| Formula | Space group | Theory | Remark | Result |
|---|---|---|---|---|
| PbMoS4 | Cmmm, No. 65 | RPBE | - | net magnetic moment 0.37 μB/formula unit |
| Ga7RhMo8O32 | Fmm2, No. 42 | r2SCAN+U | the magnetic order is undecided | total magnetic moment per formula unit 0.00 Bohr magnetons |